- Ca3Ag2Zn (space group C2/m), Li substituting for Ag, 1 in 8: r²SCAN ΔE$_{sub}$ 0.51 eV
- Ni$_{5}$Sb (space group Cmmm): r²SCAN electron occupation of the 3d subshell per nickel atom 8.9, centre of gravity of the occupied Ni 3d states with respect to the Fermi energy -2.02 eV, electron occupation of the 5s subshell per antimony atom 1.6, centre of gravity of the occupied Sb 5s states with respect to the Fermi energy -11.08 eV, electron occupation of the 5p subshell per antimony atom 3.6, centre of gravity of the occupied Sb 5p states with respect to the Fermi energy -5.46 eV
- SrTe$_{8}$Zr$_{4}$ (space group C2/m): r2SCAN+rVV10 electron occupation of the 4d subshell per zirconium atom 2.9, centre of gravity of the occupied Zr 4d states with respect to the Fermi energy -2.99 eV, electron occupation of the 5s subshell per tellurium atom 1.8, centre of gravity of the occupied Te 5s states with respect to the Fermi energy -11.51 eV, electron occupation of the 5p subshell per tellurium atom 4.5, centre of gravity of the occupied Te 5p states with respect to the Fermi energy -3.11 eV
- Ir$_{3}$La$_{3}$O$_{11}$ (space group Pn-3): r²SCAN free-carrier plasma frequency 0.61 eV, root-mean-square Fermi velocity 0.91 ×10⁵ m/s, figure of merit ρ$_{0λ}$ 131 ×10⁻¹⁶ Ω m², charge-current spin polarization P$_{j}$ 60 %
- As$_{4}$CaNi$_{6}$ (space group P-6m2): r²SCAN atomic volume 13.7 Å3/atom
- C$_{20}$H$_{20}$F$_{6}$O$_{4}$PS$_{12}$ (space group P-1), -1.5% uniaxial strain along [010]: rVV10 near-Fermi-level density of states (DOS, window half-width ≈ 0.4 eV) 0.067 states/eV per atom
- matlockite-type BaBrF (space group P4/nmm): HSE06 E$_{f}$ -3.30 eV/atom
- Co$_{2}$CrNb (space group P4/mmm): r²SCAN atomic volume 13.2 Å3/atom
- HfN$_{2}$Zr (space group I4$_{1}$/amd): linear response in r2SCAN total EPC strength 0.86
- L12 Cu$_{3}$Pd (space group Pm-3m): r²SCAN mean atoms-in-molecules (AIM) charge on Pd -0.40 e, mean atoms-in-molecules (AIM) charge on Cu 0.13 e
- AlSc$_{2}$Sn$_{2}$ (space group Immm): r²SCAN computed VBM–CBM gap 0.00 eV
- Na$_{3}$NpS$_{6}$V$_{2}$ (space group C2/m): r2SCAN shifted to the HSE06 gap zero-frequency electronic refractive index 2.87, electronic part of the relative permittivity (ε$_{el}$) 8.26, 589 nm refractive index 2.80, birefringence Δn at long wavelengths 0.869, refractive-index anisotropy at 589 nm 0.831, absorption threshold for vertical transitions at α = 1 μm⁻¹ 0.90 eV
- Rb2CuV2O4(PO4)2 (space group P21/c): r2SCAN+U principal EFG component V$_{zz}$ at the Rb site -4.10 ×10²¹ V/m², EFG asymmetry (Rb) 0.81, magnitude of the Rb quadrupole coupling constant 13.2 MHz, highest ν$_{NQR}$(Rb) 7.30 MHz, principal EFG component V$_{zz}$ at the Cu site -11.2 ×10²¹ V/m², EFG asymmetry (Cu) 0.21
- C$_{14}$H$_{14}$Cl$_{2}$HgN$_{2}$O (space group P-1), at 3 GPa: r2SCAN+D3(BJ) (remark: doubtful: the cell isn't fully relaxed) electron effective mass m* 2.39 m_0
- AlNbTi$_{2}$ (space group Cmcm): r²SCAN rigidity modulus 62.3 GPa, Young modulus 162 GPa, Poisson's ratio σ 0.30, density ρ 5.34 g/cm³, bulk modulus −V(∂P/∂V) 134 GPa, universal elastic anisotropy index 0.14
- M'-YTaO4 (space group P2/c), neutral O vacancy, site 4g at 0.27 0.44 0.99, O-rich: r²SCAN E$_{f}$ (unrelaxed) 6.45 eV, net moment change 0.0 Bohr magnetons